Calculated properties

[DFT (r2SCAN)] Al₃NiSc₄ (P4/mmm, No. 123): Sc 3d orbital occupancy per atom = 2.0, E_F-referenced center of mass of the occupied Sc 3d partial DOS = -1.94 eV, Ni 3d orbital occupancy per atom = 8.8, E_F-referenced center of mass of the occupied Ni 3d partial DOS = -2.12 eV, Al 3p orbital occupancy per atom = 2.4, E_F-referenced center of mass of the occupied Al 3p partial DOS = -2.66 eV
[DFT (r2SCAN)] ordered SrIn₀.₅Ga₁.₅ (Cm, No. 8): In 5s orbital occupancy per atom = 1.2, E_F-referenced center of mass of the occupied In 5s partial DOS = -6.04 eV, In 5p orbital occupancy per atom = 2.4, E_F-referenced center of mass of the occupied In 5p partial DOS = -2.69 eV, Ga 4s orbital occupancy per atom = 1.2, E_F-referenced center of mass of the occupied Ga 4s partial DOS = -6.55 eV
[DFT (r2SCAN)] Ti6Au2ON (Fm-3m): N 2p orbital occupancy per atom = 4.1, E_F-referenced center of mass of the occupied N 2p partial DOS = -5.64 eV
[DFT (r2SCAN)] InPd₆Ba₂P (R3̄m, No. 166): Ba 5p orbital occupancy per atom = 6.0, E_F-referenced center of mass of the occupied Ba 5p partial DOS = -13.55 eV, Pd 4d orbital occupancy per atom = 9.4, E_F-referenced center of mass of the occupied Pd 4d partial DOS = -2.56 eV, In 5s orbital occupancy per atom = 1.3, E_F-referenced center of mass of the occupied In 5s partial DOS = -6.02 eV
[r²SCAN+U] CuV₂P₄O₁₄ (P2₁/c, No. 14): O 2p orbital occupancy per atom = 5.0, mean energy of the filled oxygen 2p states measured from the valence band edge = -4.80 eV
[r²SCAN+rVV10] CaYCuTeSe2 (Cmcm): Y 4d orbital occupancy per atom = 1.9, Cu 3d orbital occupancy per atom = 9.8, mean energy of the filled copper 3d states measured from the valence band edge = -2.39 eV, Te 5s orbital occupancy per atom = 1.8, mean energy of the filled tellurium 5s states measured from the valence band edge = -11.33 eV, Te 5p orbital occupancy per atom = 4.9
[DFT (r2SCAN)] AlGaAuTi (Pmmm, No. 47): Ti 3d orbital occupancy per atom = 3.1, E_F-referenced center of mass of the occupied Ti 3d partial DOS = -1.74 eV, Au 5d orbital occupancy per atom = 9.5, E_F-referenced center of mass of the occupied Au 5d partial DOS = -5.64 eV, Ga 4s orbital occupancy per atom = 1.1, E_F-referenced center of mass of the occupied Ga 4s partial DOS = -7.02 eV
[DFT (r2SCAN)] Ga₃V₂Ti₂ (Cmmm, No. 65): Ga 4p orbital occupancy per atom = 2.4, E_F-referenced center of mass of the occupied Ga 4p partial DOS = -3.41 eV
[DFT (r2SCAN)] SrPd2P (Pnma): Pd 4d orbital occupancy per atom = 9.4, E_F-referenced center of mass of the occupied Pd 4d partial DOS = -3.13 eV, P 3p orbital occupancy per atom = 4.0, E_F-referenced center of mass of the occupied P 3p partial DOS = -3.83 eV
[DFT (r2SCAN)] PdY₂GeSi (C2/m, No. 12): Ge 4p orbital occupancy per atom = 3.1, E_F-referenced center of mass of the occupied Ge 4p partial DOS = -2.57 eV, Si 3p orbital occupancy per atom = 3.0, E_F-referenced center of mass of the occupied Si 3p partial DOS = -3.10 eV
[DFT (r2SCAN)] Ba₃Tl₄O₉ (R3, No. 146): O 2p orbital occupancy per atom = 5.1, mean energy of the filled oxygen 2p states measured from the valence band edge = -1.70 eV
[DFT (r2SCAN)] Co2RhSe6 (C2/m): Co 3d orbital occupancy per atom = 7.8, E_F-referenced center of mass of the occupied Co 3d partial DOS = -2.13 eV, Rh 4d orbital occupancy per atom = 8.0, E_F-referenced center of mass of the occupied Rh 4d partial DOS = -3.46 eV, Se 4p orbital occupancy per atom = 4.3, E_F-referenced center of mass of the occupied Se 4p partial DOS = -4.22 eV